Simulation summary

## α-cesium antimony chloride [No. 150], point defect Bi(Sb), substitution level 1/4
DFT-PBE results
remark: doubtful: it includes the strain energy of another functional's geometry
substitutional energy: -0.42 eV

## CsScSe2 [R-3m]
r2SCAN+rVV10 results
density: 4.85 g cm⁻³
ΔE vs. competing phases: -28 meV atom⁻¹
cohesion energy: 4.46 eV/atom

## LiNaO8Cl2 [No. 38]
DFT-PBE results
remark: doubtful
mean atomic volume: 13.7 A^3/atom

## ordered Mg0.5Cd0.5S [No. 156], under uniaxial strain of -1.5% in the [0001] direction
PBE+D3(BJ) results
E_strained − E_unstrained: 1.188 meV atom⁻¹
longitudinal stress in uniaxial tension (+) or compression (−): -0.892 GPa

## ZnTiF6 (zinc hexafluorotitanate) [No. 225]
DFT-HSE06 results
theoretical bandgap energy: 6.68 eV

## TlNiO3 [P21/c]
r2SCAN+U results
ΔH_f: -0.89 eV/atom

## Sr2BN2Br [No. 166]
HSE06@PBE results
theoretical largest spacing between adjacent energy levels near the Fermi level: 3.561 eV
theoretical ε(lowest unoccupied) − ε(highest occupied): 3.561 eV

## Bi2Ge7Te10 [No. 166]
r2SCAN+rVV10 results
magnetic moment per atom: 0.00 μB per atom